DFT results

We ran PBEsol+DMFT on a (110)-oriented surface of TiCu₈ in I4/mmm (10.9 Å thin film) and found that its electronic specific heat coefficient C_el/T is 19.485 mJ/(mol K²).
We ran PBEsol+DMFT on Pt₄NiHg in P4/mmm and found that its electronic specific heat coefficient C_el/T is 28.272 mJ/(mol K²).
We ran PBEsol+DMFT on NbWSiC₃ in P3m1 (-1.6% (101̄0) biaxial strain) and found that its electronic specific heat coefficient C_el/T is 6.462 mJ/(mol K²).
When LaRhP in I4₁md (-1.6% [110] uniaxial strain) is calculated with PBEsol+DMFT, the electronic specific heat coefficient C_el/T is 3.801 mJ/(mol K²).
We ran PBEsol+DMFT on TaNbRuCu in P2/m and found that its electronic specific heat coefficient C_el/T is 7.612 mJ/(mol K²).
When Ni₄InSn₂Sb in I4/mmm is calculated with PBEsol+DMFT, the electronic specific heat coefficient C_el/T is 14.520 mJ/(mol K²).
We ran PBEsol+DMFT on Ru5InAl4 in P4/mmm and found that its electronic specific heat coefficient C_el/T is 24.28 mJ/(mol K²).
We ran PBEsol+DMFT on CoNiAgCu in Pmm2 (+0.5% [001] uniaxial strain) and found that its electronic specific heat coefficient C_el/T is 100.40 mJ/(mol K²).
When TiCo₃ in R3̄m is calculated with PBEsol+DMFT, the electronic specific heat coefficient C_el/T is 27.232 mJ/(mol K²).
When PdBiSn in R3m is calculated with PBEsol+DMFT, the electronic specific heat coefficient C_el/T is 3.156 mJ/(mol K²).
When MnRu₂Li in R3̄m (pressurized to 12 GPa) is calculated with PBEsol+DMFT, the electronic specific heat coefficient C_el/T is 17.672 mJ/(mol K²).
We ran PBEsol+DMFT on Ti₃Au₂Pb in P4/mmm and found that its electronic specific heat coefficient C_el/T is 28.068 mJ/(mol K²).